DFT results

compound, space group, system, method, remark, result
monoclinic hafnium dioxide, -, nearest-neighbor Mg_Hf–La_Hf pair, PBE0, the host may rearrange around La_Hf–Mg_Hf(0); the host may rearrange around La_Hf–Mg_Hf(-1), (-/0) CTL above the VBM 1.26 eV
monoclinic strontium metavanadate, "C2/m, #12", W_V, hybrid DFT (HSE06), "further charges may be stable; The perfect crystal gains by a distortion that a defect or a carrier set off in another calculation, so it is probably unstable at 0 K, and these numbers are for the undistorted form", (0/+) CTL above the VBM 2.79 eV; (0/+) CTL below the CBM 1.21 eV
rhombohedral LaSb5O12, "R-3m, #166", "Vac_Sb, 6c (0, 0, 0.35)", r2SCAN with HSE06 band edges, -, (+/2+) CTL above the VBM 0.45 eV; (+/2+) CTL below the CBM 4.25 eV
pyroxene CaZnGe2O6, -, Vac_Ge, hybrid DFT (HSE06), -, (0/2+) CTL above the VBM 1.18 eV; (0/2+) CTL below the CBM 3.32 eV; (-/0) CTL above the VBM 2.29 eV; (-/0) CTL below the CBM 2.22 eV
orthorhombic barium metasilicate, -, Vac_Ba, hybrid DFT (HSE06), further charges may be stable, (-/0) CTL above the VBM 1.04 eV; (-/0) CTL below the CBM 5.35 eV; (2-/-) CTL above the VBM 1.04 eV; (2-/-) CTL below the CBM 5.35 eV
PdSO4, C2/c, "C on O's site, site 8f at 0.17 0.06 0.79", r2SCAN with HSE06 band edges, further charges may be stable, (+/2+) CTL above the VBM 0.37 eV; (+/2+) CTL below the CBM 2.78 eV; (0/+) CTL above the VBM 0.93 eV; (0/+) CTL below the CBM 2.23 eV
cubic diamond (carbon), -, nearest-neighbor Ge_C–Be_C pair, DFT (r2SCAN), -, (-/0) CTL above the VBM 3.07 eV; (2-/-) CTL above the VBM 3.78 eV
monoclinic LaBi3Te6, "P2_1/m, #11", "Bi_Te, Wyck. 2e, frac. coords [0.12, 0.25, 0.48]", r2SCAN+rVV10 with HSE06 band edges, -, (-/0) CTL above the VBM 0.01 eV; (-/0) CTL below the CBM 1.12 eV